Compound, Space group, Functional, Result
SnCdCu₂Te₄, Aem2, r²SCAN, unit cell volume 973.7 Å³; number of formula units Z 4; volume per atom 30.43 Å³
PbCs₂ClBr₅, I4mm, GGA-PBEsol, conventional cell volume 631.9 Å³; number of formula units Z 2
Co₈Rh, I4/mmm, MACE-MPA-0 (machine-learned potential), unit cell volume 205.2 Å³; number of formula units Z 2
C18H10Ca2CuO14, P-1, r2SCAN+rVV10, unit-cell volume 454.5 Å³; number of formula units Z 1
MoCaSe₄, I4₁/a, GGA-PBEsol, cell volume V (Z = 4) 637.6 Å³; volume per atom 26.57 Å³
Ni₄BiCa₉Li₂Si₈O₃₂, P1, r²SCAN, unit cell volume 700.0 Å³; number of formula units Z 1
Ti₂Na₂As₂O, I4/mmm, revPBE, volume of the conventional unit cell 262.8 Å³; number of atoms in the cell 14
MgPbCs₂Br₆, Pmm2, SevenNet-l3i5 (machine-learned potential), cell volume V 388.8 Å³; number of formula units Z 1
Nb6VPt, I4/mmm, PET-OMAD-S (machine-learned potential), unit cell volume (16 atoms) 267.0 Å³
AuCo₂Hf, P4/mmm, PET-OMat-S (machine-learned potential), unit cell volume 57.60 Å³; number of atoms in the cell 4
TiMo, Pm-3m, r²SCAN, unit cell volume 31.33 Å³; number of formula units Z 1
Rb3Ac(AsO4)2, P-3m1, r²SCAN, conventional cell volume 266.1 Å³; number of formula units Z 1; volume per atom 19.01 Å³
Ni₄Li₃SbO₈, C2/m, r2SCAN+U, unit cell volume (Z = 2) 299.8 Å³
Be2Si2BAs5, I-42d, r2SCAN+rVV10, cell volume (80 atoms) 1415 Å³
Pb₃C₂Ge, P6₃mc, DFT-LDA, unit cell volume (Z = 2) 249.1 Å³; volume per atom 20.76 Å³
Ni2ZnGaGe2, R3m, r²SCAN, volume of the unit cell (hexagonal axes) 265.5 Å³; number of atoms in the cell 18